First-principles data

cubic Ni7Cu [#225] by DFT-r2SCAN -> computed band gap 0.00 eV
NaCl-type LiH(100) deposited on cubic GaN(100) by r²SCAN+rVV10 with HSE06 band edges -> band offset VBM(LiH) − VBM(GaN) -1.41 eV, band offset CBM(LiH) − CBM(GaN) -0.455 eV
monoclinic Co8Pt3 [#12] by DFT-r2SCAN -> largest local moment 2.09 Bohr magnetons, net magnetization 1.42 T, magnitude of the spin polarization at the Fermi level 71 %, magnetic energy difference ΔE = E_other − EFM (lowest-energy other order) 63 meV per magnetic atom
orthorhombic TiRhIr4 [#65] by DFT-r2SCAN -> absorptive part ε2 of the interband dielectric function averaged from 800 to 2500 nm 68
monoclinic Ba6SrIr [#15] by DFT-r2SCAN -> volume per atom 57.9 A^3/atom
triclinic TiNbSbO6 [#2], (010)-oriented surface, terminated by O over O and O, from the bulk band edges by DFT-r2SCAN -> surface ionization potential 7.34 eV
monoclinic AgMg2InSe4 [#8] by an optimally tuned hybrid with spin-orbit coupling -> computed band gap 1.68 eV
SmNi2B2 [C2/c] by DFT-r2SCAN -> stiffness matrix element C11 309 GPa, stiffness matrix element C12 116 GPa, stiffness matrix element C13 97.0 GPa, stiffness matrix element C22 212 GPa, stiffness matrix element C23 153 GPa, stiffness matrix element C33 272 GPa